First-principles data

ZrCoGe (space group P4/nmm) / MACE-MPA-0 (machine-learned potential) / volume of the conventional unit cell (6 atoms): 95.14 Å³
rubidium copper oxide (RbCuO) (space group I4/mmm, tetragonal) / r²SCAN+U / volume of the unit cell (Z = 8): 521.8 Å³ / volume per atom: 21.74 Å³
rubidium iron selenide (RbFeSe2) (space group C2/c, monoclinic) / MACE-MPA-0 (machine-learned potential) / cell volume V (Z = 4): 460.5 Å³
sodium rhodium fluoride (Na3RhF6) (space group P2_1/c, monoclinic) / r2SCAN meta-GGA / volume of the conventional unit cell: 249.8 Å³ / number of formula units Z: 2
VRu2Zn intermetallic (space group P4/mmm, tetragonal) / r2SCAN meta-GGA / cell volume (4 atoms): 53.20 Å³
Cs3Ta2As4O12Cl (space group C2/m, monoclinic) / r2SCAN meta-GGA / cell volume (44 atoms): 879.1 Å³
cesium mercury chloride (CsHgCl3) (space group Pmm2, orthorhombic) / r²SCAN+rVV10 / cell volume V: 150.4 Å³ / number of atoms in the cell: 5 / volume per atom: 30.08 Å³
ordered Al0.75Ga0.25As (space group Pm-3m, cubic) / GFN1-xTB (tight binding) / cell volume V: 137.7 Å³ / number of atoms in the cell: 8
Ir2In3 (space group P-3m1) / r2SCAN meta-GGA / cell volume: 97.17 Å³ / number of atoms in the cell: 5 / volume per atom: 19.43 Å³
cubic palladium diselenide / DFT-LDA / conventional cell volume: 230.1 Å³ / number of atoms in the cell: 12
thallium nickel cobalt chloride (Tl2NiCoCl6) (space group P4/mmm, tetragonal) / r²SCAN+U / unit cell volume: 231.1 Å³ / number of formula units Z: 1 / volume per atom: 23.11 Å³
SmMoO4 (space group I41/amd) / MACE-MPA-0 (machine-learned potential) / unit cell volume: 377.0 Å³ / number of atoms in the cell: 24
Te2SbAsCl2 (space group Cm, monoclinic) / HSE06+D3(BJ) / volume of the unit cell (Z = 4): 661.6 Å³
SRO (space group R-3m, rhombohedral) / SevenNet-0 (machine-learned potential) / volume of the unit cell (hexagonal axes): 596.2 Å³ / number of atoms in the cell: 45 / volume per atom: 13.25 Å³
manganese germanium diphosphide chalcopyrite / BEEF-vdW / volume of the unit cell (Z = 4): 335.5 Å³ / volume per atom: 20.97 Å³
CSiO4 (space group C222_1, orthorhombic) / MACE-MPA-0 (machine-learned potential) / conventional cell volume: 255.0 Å³ / number of atoms in the cell: 24
indium bismuth phosphide (In2BiP) (space group I-42d, tetragonal) / r²SCAN+rVV10 / unit cell volume (Z = 4): 495.5 Å³
barium strontium gallium germanide (BaSrGaGe) (space group Amm2, orthorhombic) / r²SCAN+D3(BJ)-ATM+SOC / unit-cell volume (8 atoms): 255.4 Å³
IrPt intermetallic (space group P4/nmm, tetragonal) / GGA-PBEsol / cell volume: 58.28 Å³ / number of formula units Z: 2 / volume per atom: 14.57 Å³
Zn6S3Te2Se (space group C2, monoclinic) / AM05 / unit cell volume: 556.5 Å³ / number of atoms in the cell: 24
ordered Sn2.5Si0.5N4 (space group Pm, monoclinic) / r2SCAN meta-GGA / unit cell volume (14 atoms): 214.2 Å³
Ga2AlBP4 (space group Amm2, orthorhombic) / r2SCAN meta-GGA / unit-cell volume: 289.4 Å³ / number of formula units Z: 2 / volume per atom: 18.09 Å³
BaIn2Te4 (space group P4/nbm) / PET-OMat-S (machine-learned potential) / conventional cell volume (Z = 2): 552.3 Å³
cesium cyanide (space group Pmmn, orthorhombic) / N12 / unit cell volume (Z = 2): 189.7 Å³
NdTmS3 (space group P21/m) / r2SCAN meta-GGA / unit cell volume (40 atoms): 908.4 Å³
YPtP (space group P-6m2) / DFT-LDA / volume of the conventional unit cell (Z = 1): 54.61 Å³ / volume per atom: 18.20 Å³
La2CuAl3 intermetallic (space group P3m1, trigonal) / MACE-MPA-0 (machine-learned potential) / cell volume V (6 atoms): 139.5 Å³
α-YSF (space group P4/nmm) / rev-vdW-DF2 / volume of the conventional unit cell (Z = 2): 96.60 Å³
TaSbSe5 (space group I4mm, tetragonal) / PET-OMat-S (machine-learned potential) / volume of the conventional unit cell (14 atoms): 657.8 Å³ / volume per atom: 46.98 Å³
ordered YSi1.5Ge1.5 (space group C2/m, monoclinic) / HSE06 hybrid DFT / conventional cell volume: 628.8 Å³ / number of atoms in the cell: 32 / volume per atom: 19.65 Å³
zirconium ruthenium silicide (Zr2Ru5Si3) (space group Cmc2_1, orthorhombic) / r2SCAN meta-GGA / unit cell volume (40 atoms): 592.8 Å³ / volume per atom: 14.82 Å³
Sc2MnS4Cl2 (space group I4/mmm, tetragonal) / DFT-LDA / unit-cell volume: 475.8 Å³ / number of atoms in the cell: 18